{"compound": "half-Heusler NbRuSb", "system": "antimony vacancy defect (VSb), optimal growth conditions for forming the defect", "method": "r²SCAN with HSE06 band edges", "formation energy (E_F = E_g/2) [eV]": 4.54}
{"compound": "Ca3B2N4", "space_group": "Pnnm", "system": "C on N's site, site 4g at 0.08 0.75 0, in the growth that favours it most", "method": "r²SCAN with HSE06 band edges", "formation energy (E_F = E_g/2) [eV]": 1.60}